First-principles data

Compound  Symmetry  Case  Functional  Result  experimental value
CuCrZrSe4  No. 91  double counting: fixed, bands: pbesol, kelvin: 600  PBEsol+DMFT at 600 K with a fixed double counting, paramagnetic  calculated paramagnetic-phase band gap from dynamical mean-field theory 0.3 eV; local magnetic moment at long times in dynamical mean-field theory 3.29 μ_B; maximum DMFT instantaneous local moment √⟨m_z²⟩ 3.50 μ_B  -
HfMnAl  No. 74  j: 0.65, double counting: fixed, bands: r2scan, kelvin: 600  r²SCAN+DMFT at 600 K with J = 0.65 eV and a fixed double counting, paramagnetic  calculated paramagnetic-phase band gap from dynamical mean-field theory 0.0 eV; largest dynamically screened local magnetic moment along a single axis in the paramagnetic phase (DMFT) 0.79 μ_B; maximum DMFT instantaneous local moment √⟨m_z²⟩ 2.12 μ_B  -
Y2Ru  No. 140  -  r²SCAN+DMFT at 600 K with a fixed double counting, paramagnetic  calculated paramagnetic-phase band gap from dynamical mean-field theory 0.0 eV; DMFT mass enhancement 1.02; instantaneous local moment (DFT+DMFT) 1.421 μ_B  -
Sr5Mn2N6  No. 15  -  r²SCAN+DMFT at 600 K with a fixed double counting, paramagnetic  calculated paramagnetic-phase band gap from dynamical mean-field theory 0.0 eV; maximum DMFT instantaneous local moment √⟨m_z²⟩ 2.44 μ_B; largest dynamically screened local magnetic moment along a single axis in the paramagnetic phase (DMFT) 1.85 μ_B  -
ScTi2Co3  No. 123  -  r²SCAN+DMFT at 600 K with a fixed double counting, paramagnetic  calculated paramagnetic-phase band gap from dynamical mean-field theory 0.0 eV; instantaneous local moment (DFT+DMFT) 1.584 μ_B; local magnetic moment at long times in dynamical mean-field theory 0.35 μ_B  -
Li5IrZn2  No. 166  double counting: fixed, bands: pbesol, kelvin: 600  PBEsol+DMFT at 600 K with a fixed double counting, paramagnetic  calculated paramagnetic-phase band gap from dynamical mean-field theory 0.0 eV; DMFT mass enhancement 1.00; electronic specific heat coefficient γ per formula unit from dynamical mean-field theory 7.6 mJ/(mol K²); largest dynamically screened local magnetic moment along a single axis in the paramagnetic phase (DMFT) 0.00 μ_B; maximum DMFT instantaneous local moment √⟨m_z²⟩ 1.05 μ_B  -
La9Co2Bi9  No. 139  double counting: fixed, bands: r2scan, kelvin: 600  r²SCAN+DMFT at 600 K with a fixed double counting, paramagnetic  calculated paramagnetic-phase band gap from dynamical mean-field theory 0.0 eV; largest dynamically screened local magnetic moment along a single axis in the paramagnetic phase (DMFT) 0.99 μ_B; maximum DMFT instantaneous local moment √⟨m_z²⟩ 1.56 μ_B  -
CrB2  No. 166  u: 5.9, double counting: fixed, bands: r2scan, kelvin: 600  r²SCAN+DMFT at 600 K with U = 5.9 eV and a fixed double counting, paramagnetic  calculated paramagnetic-phase band gap from dynamical mean-field theory 0.0 eV; DMFT mass enhancement 1.33  CrB2 (P6/mmm): band gap 0 eV (a metal, no gap)